DFT results

Q: What does PBE0 give for In4Se3 (#58)?
A: The conventional cell volume (Z = 4) is 807.2 Å³.

Q: What does PET-MAD-S 1.6+D3(BJ) (machine-learned potential) give for wurtzite ZnSe?
A: The conventional cell volume (4 atoms) is 89.54 Å³.